Calculated properties

Calculations on La2Ni4SnGe3 in #115 with r2SCAN meta-GGA yield a ν of 0.32, a volumetric mass density of 7.91 g/cm^3 and a hydrostatic bulk modulus of 116 GPa.
Calculations on SrCuAuGe2 in I-4m2 with r2SCAN meta-GGA yield a ν of 0.31, a volumetric mass density of 8.20 g/cm^3 and a hydrostatic bulk modulus of 80.0 GPa.
With r2SCAN meta-GGA, we obtain for La2RhGa10 in I4/mmm a ν of 0.32, a volumetric mass density of 7.11 g/cm^3 and a hydrostatic bulk modulus of 82.2 GPa.